DFT results

| Compound | Symmetry | Functional | Remark | Result |
|---|---|---|---|---|
| Nb3VMo2Si2 | Pmm2 | PBEsol+DMFT | - | Sommerfeld coefficient 11.736 mJ/(mol K²) |
| Co3GaMn2 | P-3m1 | r2SCAN | - | molar heat capacity at constant volume at 50 K 18.0 J/(mol K); molar heat capacity at constant volume at 100 K 71.4 J/(mol K); molar heat capacity at constant volume at 200 K 121.2 J/(mol K); molar heat capacity at constant volume at 298 K 135.6 J/(mol K); molar heat capacity at constant volume at 600 K 145.8 J/(mol K); molar heat capacity at constant volume at 1000 K 148.2 J/(mol K) |
| Co4MgZr | F-43m | PBEsol+DMFT | - | Sommerfeld coefficient 33.096 mJ/(mol K²) |
| AsO8VY2 | I-4m2 | r2SCAN, harmonic, at constant volume | - | harmonic heat capacity C_V at 298 K (r2SCAN) 220 J/(mol K) |
| Ca3MgPd8 | R3m | r2SCAN | - | energy above hull (E_hull) 45 meV atom⁻¹; atomisation energy per atom 4.04 eV/atom; N(E_F) 0.60 per eV per atom; band-structure Sommerfeld coefficient γ_band 16.9 mJ/(mol K²); crystallographic density D_x 7.52 g/cc |
| CoCu4Mg2Pt | I4/mmm | PBEsol+DMFT | not the ground state | Sommerfeld coefficient 42.504 mJ/(mol K²) |
| Li4MoO5 | P-1 | r2SCAN | - | vibrational entropy at 50 K 5 J/(mol K); vibrational entropy at 100 K 27 J/(mol K); vibrational entropy at 200 K 94 J/(mol K); vibrational entropy at 298 K 159 J/(mol K); vibrational entropy at 600 K 306 J/(mol K); vibrational entropy at 1000 K 427 J/(mol K) |
| CrRu2V5 | I4/mmm | r2SCAN | - | energy above hull (E_hull) 22 meV atom⁻¹; atomisation energy per atom 5.22 eV/atom; N(E_F) 0.39 per eV per atom; band-structure Sommerfeld coefficient γ_band 7.28 mJ/(mol K²); crystallographic density D_x 8.12 g/cc |